DFT results

r²SCAN+rVV10 predicts that Li2MnOSe (P4/mmm) has a unit cell volume of 134.4 Å³ and a number of atoms in the cell of 10.
PET-MAD-S 1.6 (machine-learned potential) gives antifluorite Li2S (Fm-3m) a unit cell volume (Z = 4) of 184.1 Å³ and a volume per atom of 15.35 Å³.
SevenNet-l3i5 (machine-learned potential) predicts that In2TaAsO8 (Cmmm) has a unit cell volume (24 atoms) of 291.2 Å³.
PBEsol predicts that Zr15N16 (P-1) has a unit cell volume of 374.2 Å³ and a number of atoms in the cell of 31.
PET-OMAD-S (machine-learned potential) predicts that chalcopyrite InGaP2 has a unit cell volume of 361.7 Å³, a number of atoms in the cell of 16 and a volume per atom of 22.61 Å³.
r²SCAN+D4 gives HoOI (P4/nmm) a unit cell volume of 141.1 Å³, a number of formula units Z of 2 and a volume per atom of 23.51 Å³.
HSE06 predicts that K2CaMnV2O8 (P-3m1) has a unit cell volume (14 atoms) of 196.3 Å³.
r²SCAN+rVV10 predicts that CdPdIn2Te4 (I-42m) has a unit cell volume (16 atoms) of 529.8 Å³.